We ran r²SCAN on the Sc6Se5 (10-1) surface (C2/m) and found that its surface energy per unit area is 0.45 J/m2.

When the ScRhZn4 (110) surface (F-43m) (outermost layer half a layer of Zn, subsurface ScRhZn2) is calculated with r²SCAN, the surface energy per unit area is 1.69 J/m2.

When the MoNiAu2 (110) surface (P4mm) (7.8 Å thick film) is calculated with vdW-DF3-opt1 (remark: doubtful: it includes the strain energy of another functional's geometry), the surface energy per unit area is 1.91 J/m2.

We ran r²SCAN on the (112) surface of Ca5Si2N6 (C2/c) and found that its surface energy per unit area is 1.23 J/m2.